{"compound": "Sn2TeS6", "space_group": "P-31m", "system": "holes", "method": "HSE06 with spin–orbit coupling", "Seebeck coefficient at 300 K (doping 1e+18 per cm³) [μV/K]": 536, "Seebeck coefficient at 300 K (doping 1e+19 per cm³) [μV/K]": 338, "Seebeck coefficient at 300 K (doping 1e+20 per cm³) [μV/K]": 151, "Seebeck coefficient at 300 K (doping 1e+21 per cm³) [μV/K]": 44}
{"compound": "lead uranium oxide PbUO4", "space_group": "Pbcm, orthorhombic", "system": "free holes", "method": "r²SCAN with spin–orbit coupling", "Seebeck coefficient at 300 K (doping 1e+18 per cm³) [μV/K]": 496, "Seebeck coefficient at 300 K (doping 1e+19 per cm³) [μV/K]": 301, "Seebeck coefficient at 300 K (doping 1e+20 per cm³) [μV/K]": 125, "Seebeck coefficient at 300 K (doping 1e+21 per cm³) [μV/K]": 28}